Calculations on WSe2 in R3m with a thermal average over PBEsol's bands (fitted to HSE06's) yield a hole transport effective mass m*_σ from HSE06 bands of 0.688 m_0.
Calculations on Cs2BaBr4 in I-42d with a thermal average over PBEsol's bands (fitted to HSE06's, with spin-orbit coupling) yield a hole transport effective mass m*_σ from HSE06 bands of 2.696 m_0.